At the r2SCAN with HSE06 band edges level, a N-for-O substitution in Sr₂Zr₇O₁₆ (R3̄) (site 6c at 0 0 0.43, in the growth that favours it most) (remark: further charges may be stable) shows a formation energy with Fermi level in mid gap of 1.26 eV.
According to r2SCAN, Sr₂Pd₃Sn (R3̄m) has a plasma frequency of 3.98 eV, a rms Fermi velocity of 5.98 ×10⁵ m/s, a resistivity times mean free path of 20.4 ×10⁻¹⁶ Ω m², a lowest plasma frequency of 3.35 eV, a highest plasma frequency of 5.00 eV and a resistivity times mean free path along best axis of 13.5 ×10⁻¹⁶ Ω m².